Computed values

We ran r2SCAN+U on Sr2CoTeO6 in P-1 and found that its electrons per atom (filled shells, Co 3d) is 7.2, its band centre from the valence band top (filled shells, Co 3d) is -2.62 eV, its electrons per atom (filled shells, Te 5s) is 0.7, its band centre from the valence band top (filled shells, Te 5s) is -9.83 eV, its electrons per atom (filled shells, Te 5p) is 1.2 and its band centre from the valence band top (filled shells, Te 5p) is -5.93 eV.